Simulation summary

Cr2Mn3Ga (space group P4/mmm), (102) surface
functional: DFT-r2SCAN
surface energy σ: 1.57 J m-2

Cs3TiF7 (space group P4/mbm)
functional: r2SCAN shifted to the HSE06 gap
lowest photon energy with direct absorption coefficient α_dir ≥ 1 μm⁻¹: 7.25 eV
calculated energy difference ΔE (absorption onset minus band gap): 2.06 eV
lowest photon energy with direct absorption coefficient α_dir ≥ 10 μm⁻¹: 7.44 eV
optical absorption coefficient for vertical transitions at a wavelength of 589 nm: 0.00 per μm
theoretical maximum power conversion efficiency of a 0.5 μm thick solar cell from direct absorption: 0.0 %

NaTlCeF6 (space group P-31c)
functional: DFT-HSE06
calculated smallest valence-to-conduction band separation at the same k-point: 3.41 eV
calculated band gap with SOC: 3.32 eV
calculated SOC-corrected minimum direct gap: 3.32 eV

CaPbCoF6 (space group P-31c)
functional: r2SCAN+U shifted to the HSE06 gap
refractive index extrapolated to infinite wavelength: 1.57
electronic dielectric constant: 2.48
n(589 nm): 1.59
long-wavelength birefringence: 0.015
birefringence Δn at 589 nm: 0.015
reciprocal dispersive power: 48

VCuZnAl (space group P4mm)
functional: DFT-r2SCAN
absolute value of the nuclear quadrupole coupling constant of copper: 8.97 MHz
frequency of the uppermost Cu NQR line: 4.49 MHz
EFG V_zz (Zn): -1.46 ×10²¹ V/m²
EFG asymmetry parameter η at the Zn site: 0.00
absolute value of the nuclear quadrupole coupling constant of zinc: 4.31 MHz
frequency of the uppermost Zn NQR line: 1.29 MHz

NiSnBi (space group R-3m)
functional: r2SCAN+rVV10
Ni 3d orbital occupancy per atom: 8.9
Ni 3d-band center vs. E_F (occupied states): -2.05 eV
Sn 5s orbital occupancy per atom: 1.4
Sn 5s-band center vs. E_F (occupied states): -7.81 eV
Sn 5p orbital occupancy per atom: 2.7
Sn 5p-band center vs. E_F (occupied states): -3.87 eV

Sc2Au2Zn3(100) surface (space group C2/m), 13.2-Å-thick slab
functional: r2SCAN+rVV10
vacuum work function: 3.81 eV

yttrium dititanate (space group C2/m)
functional: DFT-r2SCAN
second-order elastic constant C44: 45.9 GPa
second-order elastic constant C55: 53.2 GPa
second-order elastic constant C66: 42.0 GPa
second-order elastic constant C15: -0.2 GPa
second-order elastic constant C25: 30.2 GPa
second-order elastic constant C35: 1.5 GPa